Calculations on Br2CaCd (space group R-3m, rhombohedral) with LDA yield a volume of the unit cell (hexagonal axes) of 386.3 Å³ and a number of formula units Z of 3.
Calculations on Bi8NiO28Si7 (space group P1, triclinic) with r2SCAN yield a volume of the unit cell of 599.3 Å³ and a number of formula units Z of 1.
Calculations on InSbSn (space group P6_3mc, hexagonal) with PBEsol yield a volume of the unit cell of 173.3 Å³ and a number of atoms in the cell of 6.
With LDA, we obtain for zircon-type AsO4Sc (space group I4_1/amd, tetragonal) a volume of the unit cell of 268.1 Å³, a number of formula units Z of 4 and a volume per atom of 11.17 Å³.
Calculations on Br5Cs2Ni (space group I4mm, tetragonal) with PBEsol yield a volume of the unit cell (16 atoms) of 568.5 Å³.
With PBEsol, we obtain for HgMoTa2 (space group Fm-3m, cubic) a volume of the unit cell (16 atoms) of 278.9 Å³.
Calculations on Pb2IBrF2 (space group P4/nmm) with optB86b-vdW yield a volume of the unit cell of 292.4 Å³ and a number of formula units Z of 2.
Calculations on SiC (space group P-6m2) with non-SCC DFTB (tight binding) yield a volume of the unit cell (2 atoms) of 23.25 Å³ and a volume per atom of 11.63 Å³.
With r2SCAN, we obtain for CrCuS4Ti (space group Cm, monoclinic) a volume of the unit cell (Z = 2) of 235.8 Å³.
Calculations on GeSSe (space group P1) with PBEsol yield a volume of the unit cell (12 atoms) of 302.8 Å³.
Calculations on RuTh (space group Pm-3m, cubic) with PBE yield a volume of the unit cell of 44.82 Å³ and a number of formula units Z of 1.
With HSE06+D3(BJ), we obtain for Al2GaGe3P3S3 (space group P31m, trigonal) a volume of the unit cell of 251.4 Å³ and a number of atoms in the cell of 12.
Calculations on FeCo2Ni4 (space group R-3m) with EAM (force field) yield a volume of the unit cell (hexagonal axes) of 232.2 Å³, a number of formula units Z of 3 and a volume per atom of 11.06 Å³.
With optB88-vdW, we obtain for Mo3N4Ru (space group P-3m1, trigonal) a volume of the unit cell (8 atoms) of 81.21 Å³.
Calculations on Ni12Al11Si (space group P4/mmm) with r2SCAN yield a volume of the unit cell of 279.6 Å³, a number of formula units Z of 1 and a volume per atom of 11.65 Å³.
With r2SCAN, we obtain for MgO (space group P6_3mc, hexagonal) a volume of the unit cell (Z = 4) of 94.96 Å³ and a volume per atom of 11.87 Å³.